r²SCAN gives SrFeO<sub>4</sub> (strontium ferrate(VI)) (Pnma) a magnetic moment of 0.00 μB per formula unit.

r²SCAN+rVV10 gives WNBr<sub>3</sub> (Pmc2<sub>1</sub>) a magnetic moment of 0.00 μB per formula unit.

r²SCAN predicts that Rb<sub>2</sub>Li<sub>2</sub>SiO<sub>4</sub> (P-1) has a magnetic moment of 0.00 μB per formula unit.

r²SCAN+U+rVV10 gives RbMnBr<sub>3</sub> (rubidium manganese tribromide) (P6<sub>3</sub>/mmc) a magnetic moment of 0.00 μB per formula unit.